Simulation summary

According to DFT (r2SCAN), Al4Au4Ba (space group I4/m, No. 87) has a conventional cell volume of 379.8 Å³ and a number of formula units Z of 2.
At the hybrid DFT (HSE06) level, Ni6VNb (space group P-6m2, No. 187) shows a volume of the unit cell (Z = 1) of 91.04 Å³.
At the r2SCAN, at 300 K with vibrations level, orthorhombic CaZrO3 (space group Pnma) shows a unit cell volume (Z = 4) of 260.8 Å³.
At the PET-OMat-S (machine-learned potential) level, L10 NiCu (space group P4/mmm) shows a unit-cell volume of 22.37 Å³ and a number of atoms in the cell of 2.
According to DFT (r2SCAN), antifluorite cuprous sulfide has a volume of the conventional unit cell (Z = 4) of 169.0 Å³.
According to DFT (r2SCAN), FeCoNi4S8 (space group F-43m, No. 216) has a unit-cell volume of 876.4 Å³, a number of atoms in the cell of 56 and a volume per atom of 15.65 Å³.
According to vdW-DF3-opt2, Cu3CdO4 (space group R3m, No. 160) has a conventional cell volume (hexagonal axes) of 297.7 Å³ and a number of formula units Z of 3.
According to r2SCAN+D3(BJ), krypton (space group Fm-3m, No. 225) has a unit cell volume of 185.3 Å³ and a number of atoms in the cell of 4.
According to DFT-PBE, MoVS5 (space group I4mm, No. 107) has a unit-cell volume (14 atoms) of 428.2 Å³.
According to DFT (r2SCAN), AuAg3 (space group Pmmm, No. 47) has a unit cell volume (Z = 1) of 69.28 Å³.
At the DFT-PBEsol level, InCdPSe (space group R3m, No. 160) shows a cell volume (hexagonal axes) of 319.1 Å³, a number of atoms in the cell of 12 and a volume per atom of 26.60 Å³.
According to DFT (r2SCAN), Al2ZnCu3 (space group Imma, No. 74) has a unit cell volume of 305.0 Å³, a number of formula units Z of 4 and a volume per atom of 12.71 Å³.
At the DFT-PBEsol level, ScLaSb (space group I4/mmm, No. 139) shows a unit cell volume of 331.8 Å³, a number of formula units Z of 4 and a volume per atom of 27.65 Å³.
At the DFT (r2SCAN) level, CuBa2Ge2Si (space group Fmmm, No. 69) shows a unit cell volume of 1258 Å³ and a number of formula units Z of 8.
At the DFT-PBEsol level, In2LiNaSe4 (space group I-4, No. 82) shows a cell volume V of 450.9 Å³ and a number of formula units Z of 2.
According to DFT-PBE, NiAs-type VP (space group P63/mmc) has a unit-cell volume (4 atoms) of 53.46 Å³.